First-principles data

Within r²SCAN shifted to the HSE06 gap, the cesium rhodium selenide CsRh5Se8 [C2/m, No. 12] is found to have a refractive index (589 nm, 13° from c) of 3.80, a refractive index n along [010] at λ = 589 nm of 4.22 and a RI at 589 nm (vibration direction 28° from a) of 5.07. Within r²SCAN+rVV10 shifted to the HSE06 gap, InICl2 [P-1, No. 2] is found to have a refractive index (589 nm, 35° from c) of 1.95, a refractive index n at 21° from [010] (λ = 589 nm) of 2.09 and a refractive index (589 nm, 56° from c) of 2.15. La2ScTaO7 [Imma] was studied in r²SCAN shifted to the HSE06 gap, where its index of refraction along a at a wavelength of 589 nm equals 2.11, its refractive index n along [010] at λ = 589 nm equals 2.07 and its refractive index at 589 nm for light polarized along c equals 2.10. the rubidium lanthanum plutonium telluride Rb3La2PuTe6 [C2/m, No. 12] was studied in r²SCAN+rVV10 shifted to the HSE06 gap, where its n(589 nm, E ⊥ ab) equals 2.31, its refractive index n along [010] at λ = 589 nm equals 2.54 and its index of refraction along a at a wavelength of 589 nm equals 2.54. Mg4Sb2O9 [P-1] was studied in r²SCAN shifted to the HSE06 gap, where its refractive index n at 30° from [010] (λ = 589 nm) equals 1.81, its refractive index at 589 nm for light polarized almost perpendicular to the bc plane equals 1.84 and its refractive index (589 nm, 21° from c) equals 1.85. the cesium gallium arsenide Cs3GaAs2 [P2_1/c, No. 14] was studied in r²SCAN+rVV10 shifted to the HSE06 gap, where its RI at 589 nm (vibration direction 14° from a) equals 2.48, its refractive index n along [010] at λ = 589 nm equals 3.14 and its refractive index (589 nm, 23° from c) equals 3.34. KNbO8P2 [P2_1/c, No. 14] was studied in r²SCAN shifted to the HSE06 gap, where its refractive index n along [010] at λ = 589 nm equals 1.66, its RI at 589 nm (vibration direction 12° from a) equals 1.68 and its refractive index (589 nm, 11° from c) equals 1.72. Within r²SCAN+U shifted to the HSE06 gap, Co2(OH)3Br [C2/m] is found to have a refractive index (589 nm, 49° from c) of 1.80, a refractive index n along [010] at λ = 589 nm of 1.80 and a RI at 589 nm (vibration direction 21° from a) of 1.83.